Computed values

[PBE] LiCaAlP2 [Pmmm]: volume of the unit cell (Z = 1) = 119.7 Å³
[WC] As2 In3 Sb1 [P3m1, trigonal]: volume of the unit cell (6 atoms) = 180.6 Å³
[HSE12] Ca2 Li1 N1 Te1 [P4/mmm, tetragonal]: volume of the unit cell (Z = 1) = 101.4 Å³
[rVV10] Nb3 Se8 V1 [Imm2, orthorhombic]: volume of the unit cell = 543.9 Å³, number of atoms in the cell = 24
[MACE-MPA-0 (machine-learned potential)] ordered Ga0.5Al0.5P0.5Sb0.5 [P3m1, trigonal]: volume of the unit cell (4 atoms) = 100.1 Å³, volume per atom = 25.02 Å³
[SCAN+rVV10] AgCuZnSiSe4 [I-4]: volume of the unit cell (16 atoms) = 354.9 Å³
[MACE-MPA-0 (machine-learned potential)] Au4 Ti1 [I4/m, tetragonal]: volume of the unit cell (Z = 2) = 174.2 Å³
[PBEsol] Mn2 Ta1 Zr1 [Cmmm, orthorhombic] (remark: doubtful: it relaxed to a cell whose proportions differ from the given one's by over 8%): volume of the unit cell = 117.2 Å³, number of formula units Z = 2, volume per atom = 14.65 Å³
[PBEsol] ordered Ta0.5Nb0.5N [Cm, monoclinic]: volume of the unit cell = 305.1 Å³, number of atoms in the cell = 24
[r²SCAN] O1 P1 Ti3 [Cmcm, orthorhombic]: volume of the unit cell = 251.4 Å³, number of atoms in the cell = 20
[SevenNet-l3i5 (machine-learned potential)] Ti4SnSb [P-6m2]: volume of the unit cell (6 atoms) = 110.5 Å³, volume per atom = 18.42 Å³
[LDA] As2 Br1 I1 Sr4 [R-3m, rhombohedral]: volume of the unit cell (hexagonal axes) = 768.6 Å³, number of formula units Z = 3, volume per atom = 32.02 Å³
[r²SCAN+rVV10] TlIn3I4 [Pmm2]: volume of the unit cell = 293.3 Å³, number of atoms in the cell = 8
[r²SCAN] F2 In1 O6 Sc1 Se2 [Pm, monoclinic]: volume of the unit cell = 176.4 Å³, number of formula units Z = 1, volume per atom = 14.70 Å³
[PBEsol] Cd1 S2 Sn1 [R-3m, rhombohedral]: volume of the unit cell (hexagonal axes, 12 atoms) = 261.5 Å³, volume per atom = 21.79 Å³
[LDA] β-HfNBr [R-3m]: volume of the unit cell (hexagonal axes) = 316.0 Å³, number of formula units Z = 6
[r²SCAN] Be1 Ni5 [Cmmm, orthorhombic]: volume of the unit cell (Z = 2) = 120.4 Å³, volume per atom = 10.03 Å³
[PBE] Co3IrSi4 [R3]: volume of the unit cell (hexagonal axes, 24 atoms) = 278.2 Å³, volume per atom = 11.59 Å³
[r²SCAN+rVV10] C6 Sr2 Th1 [P2_1/c, monoclinic]: volume of the unit cell = 640.1 Å³, number of atoms in the cell = 36
[PBE+D3(BJ)] Mo2 Se8 Ta1 V1 [P-6m2, hexagonal]: volume of the unit cell (12 atoms) = 240.4 Å³, volume per atom = 20.03 Å³
[r²SCAN] GaHf2O4 [P1]: volume of the unit cell = 990.2 Å³, number of formula units Z = 11
[PBEsol] Mo5 W2 [C2/m, monoclinic]: volume of the unit cell (Z = 2) = 216.4 Å³
[PBEsol] B2 RhAl [Pm-3m, cubic]: volume of the unit cell (2 atoms) = 26.25 Å³
[PBEsol] Ag2Cd2In2TeSe5 [P1]: volume of the unit cell = 342.2 Å³, number of formula units Z = 1